DFT results

[r2SCAN+rVV10 with HSE06 band edges] K3Ag3As2 (R-3m), Ag vacancy, in the growth that favours it most: formation energy at the VBM for charge state +2 = 0.95 eV, formation energy at the VBM for charge state +1 = 0.68 eV, formation energy at the VBM for charge state 0 = 1.16 eV, formation energy at the VBM for charge state -1 = 1.94 eV
[r2SCAN with HSE06 band edges] Y2WO6 (P212121), Y vacancy, site 4a at 0.02 0.1 0.47, in the growth that favours it most: formation energy at the VBM for charge state +2 = 1.61 eV, formation energy at the VBM for charge state -1 = 6.65 eV, formation energy at the VBM for charge state -2 = 8.10 eV, formation energy at the VBM for charge state -3 = 10.21 eV